Computed values

A P vacancy (VP) in Au2BaP4 in No. 70 was studied in r2SCAN with HSE06 band edges, where its no. of unpaired electrons for defect charge +1 equals 0.00, its no. of unpaired electrons for defect charge 0 equals 1 and its no. of unpaired electrons for defect charge -1 equals 0.00.
F-43m AlP(110) on I-42d CuAlS2(110), fit 3 was studied in r2SCAN+rVV10 with dielectric-dependent hybrid r2SCAN band edges (remark: this method missed its lab check), where its valence band offset of AlP with respect to CuAlS2 equals 0.27 eV and its conduction band offset of AlP with respect to CuAlS2 equals -0.61 eV.